DFT results

formula & space group & case & functional & remark & result \\
\hline
Lu$_2$Ba$_3$O$_6$ & I4/mmm, tetragonal & neutral Ba vacancy, 4e site (0, 0, 0.18), under Ba-rich conditions & r2SCAN & - & defect formation enthalpy ΔH$_f$ 7.4 eV \\
Zn$_{17}$Nd$_2$ & R$\bar{3}$m, rhombohedral & - & r2SCAN & - & CIE 1976 lightness 82; a* (CIELAB colour) 1; CIELAB b* -6; colour coordinate C* (CIELAB) 6 \\
I-WCu$_2$Se$_4$ & - & - & r2SCAN+rVV10 shifted to the HSE06 gap & - & RI at 589 nm (polarization ⊥ c) 3.50; c-axis refractive index at 589 nm 3.17 \\
Ti$_4$Rb$_2$O$_9$ & C2/m, monoclinic & - & r2SCAN & - & frequency of the strongest IR mode 415 cm⁻¹; I$_{IR}$ of the strongest band 4449 km/mol; sum of IR intensities 18903 km/mol; ω$_{LO}$,max 941 cm⁻¹ \\
amorphous Ge33Sb5Te62 & - & - & a learned potential & - & mass density ρ$_m$ 5.506 g/cm^3; atomic number density 30.374 atoms/nm³; average coordination number 2.933 \\
PtCa$_4$O$_6$ & R$\bar{3}$c, rhombohedral & - & r2SCAN & - & dimensionless Fröhlich coupling strength for electrons 4.42; electron polaron binding energy 262 meV; average ħω_LO 55 meV \\
In$_3$ZnAsSe$_4$ & P1, triclinic & P1 ordering, 39% unlike pairs & HSE06 & - & E$_f$ -0.6 eV/atom \\
Al$_2$In$_2$Sr & I4/mmm, tetragonal & - & r2SCAN & - & average QTAIM atomic volume of Sr 21.2 Å³; average QTAIM atomic volume of In 30.9 Å³; average QTAIM atomic volume of Al 22.1 Å³ \\
AlGaN$_2$ & P3m1, trigonal & antisite N on the Ga sublattice & r2SCAN with HSE06 band edges & - & zero-phonon line energy E$_{ZPL}$ for capture of an electron by the defect with charge +1 2.11 eV; structural relaxation energy after a defect of charge +1 captures an electron 0.75 eV; average phonon energy for electron capture in charge state +1 63 meV; lower bound on the electron–phonon coupling strength (Huang–Rhys S) for electron capture at defect charge +1 12.0; classical electron capture barrier for charge state +1 0.61 eV; emission peak energy for radiative electron capture in charge state +1 1.36 eV \\
Ba2SrCaSe3S & P1 & - & TPSSh & doubtful: it includes the strain energy of another functional's geometry & total energy with respect to the Pm-ordered phase 2.385 meV/atom \\
TlCuIF2 & P21/m & - & r2SCAN & - & Cu atomic magnetic moment μ(Cu) 0.59 μB; I atomic magnetic moment μ(I) 0.17 μB; F atomic magnetic moment μ(F) 0.07 μB \\
SnLi$_4$SiS$_6$ & Cm, monoclinic & - & r2SCAN & - & softest optical mode frequency at q = 0 (negative if unstable) 80.83 cm⁻¹ \\
CaOBr & C2/m & sheet, 1 layer & rVV10 & - & cleavage energy E$_{cl}$ 0.2 J/m2 \\
YYb$_2$SbO$_6$ & P2$_1$/c, monoclinic & - & r2SCAN & - & average partial charge on ytterbium by Bader partitioning 1.69 e; average partial charge on yttrium by Bader partitioning 2.17 e; average partial charge on antimony by Bader partitioning 2.90 e; average partial charge on oxygen by Bader partitioning -1.41 e \\
KRhH2Cl8 & P-1, #2 & - & r2SCAN+rVV10 & - & valence-band separation E$_{v1}$ − E$_{v2}$ within the VBM spin channel 0.02 eV \\
NbInO$_4$ & C2/m, monoclinic & - & r2SCAN & - & C$_{11}$ 234 GPa; C$_{12}$ 140 GPa; C$_{13}$ 112 GPa; C$_{22}$ 292 GPa; C$_{23}$ 90.2 GPa; C$_{33}$ 283 GPa \\
In$_2$Sc$_6$N & Fm$\bar{3}$m, cubic & - & r2SCAN & - & C$_{11}$ 113 GPa; C$_{12}$ 65.3 GPa; C$_{44}$ 62.6 GPa \\
PdNi$_2$Nb & Pmmn, orthorhombic & - & r2SCAN & - & ħω_p 3.50 eV; rms band velocity at the Fermi level 3.08 ×10⁵ m/s; ρλ 13.7 ×10⁻¹⁶ Ω m²; ħω_p,min 2.77 eV; maximum plasma energy ħω_p 3.94 eV; product of resistivity and electron mean free path along the most favourable axis 10.4 ×10⁻¹⁶ Ω m² \\
InSc$_3$S$_6$ & R3, rhombohedral & S vacancy, Wyckoff site 9b, x = 0.0, y = 0.69, z = 0.6 & r2SCAN with HSE06 band edges & further charges may be stable & ZPL (h⁺ capture at q = 0) 1.37 eV; classical hole capture barrier (q = 0) 0.01 eV \\
OsCs$_2$Cl$_5$Br & I4mm, tetragonal & S-for-Br substitution, 1 of 4 replaced & r2SCAN+D3(BJ)-ATM & doubtful: the cells may differ in a second way, such as a distortion that only some of them made, so their differences needn't come from the stated change & average DOS within approximately ±0.4 eV of the Fermi level 0.264 states/eV per atom; DOS spin polarization near E$_F$ -94.87 % \\
FePt2Mn & C2/m & - & HSE06 & doubtful: the cell isn't fully relaxed & computed VBM–CBM gap 0.0 eV \\
Ga$_8$As$_7$N & F$\bar{4}$3m, cubic & - & r2SCAN & - & modulus of rigidity (G) 47.0 GPa; tensile modulus 117 GPa; Poisson's ratio 0.25; D$_{calc}$ 5.39 g/cm^3; bulk modulus (K) 77.2 GPa; universal anisotropy index A^U 0.41 \\
ZrCu3 & P63/mmc & - & HISS & - & average DOS within approximately ±0.2 eV of the Fermi level 0.575 states/eV per atom \\
AgZn6Ga & Amm2 & - & r2SCAN & - & mean atomic volume 15 Å³/atom \\
FeVO4 & Cmcm & - & r2SCAN+U & - & modulus of rigidity (G) 57 GPa; tensile modulus 143 GPa \\
Cd$_2$GeSiN$_4$ & I$\bar{4}$2m, tetragonal & (001) biaxial strain, ε$_∥$ = +3%, ε$_⊥$ = 0 & PBEsol & - & computed VBM–CBM gap 0.2 eV \\
BiGaPt$_2$Zr$_2$ & I$\bar{4}$2d, tetragonal & - & r2SCAN & signs depend on the cell's orientation & piezoelectric stress constant (e$_{14}$) -0.08 C/m2; piezoelectric stress constant (e$_{36}$) -0.01 C/m2 \\
MoSc$_2$C$_2$ & C2/c, monoclinic & - & r2SCAN & - & ε$_1$ at 633 nm 1.3; imaginary part of the dielectric constant at a wavelength of 633 nm 9.3 \\
(001)-oriented orthorhombic AlGdO$_3$ surface & - & terminated by 2 O over O, from the bulk band edges & HSE06 & - & VBM depth below vacuum 7.5 eV \\
Ca2La2MgTi3O12 & P1 & - & r2SCAN & - & average QTAIM atomic volume of Ca 11.7 Å³; average QTAIM atomic volume of La 17.2 Å³; average QTAIM atomic volume of Mg 4.4 Å³; average QTAIM atomic volume of Ti 6.7 Å³; average QTAIM atomic volume of O 12.7 Å³ \\
Ni$_2$PtRu$_6$ & P$\bar{3}$m1, trigonal & - & r2SCAN & - & mean atomic volume 13 Å³/atom \\
AlTlCu$_2$S$_4$ & I$\bar{4}$2m, tetragonal & - & PBEsol+U & - & softest optical mode frequency at q = 0 (negative if unstable) 59.37 cm⁻¹ \\